DFT results

formula & symmetry & functional & renormalized Coulomb parameter μ* at a phonon frequency of 25 meV \\
\hline
tetragonal In4SbTe3 & I4/mmm & a calculation of the electrons' pair interaction (RPA screening on LDA's bands, with Morel-Anderson retardation) & 0.07 \\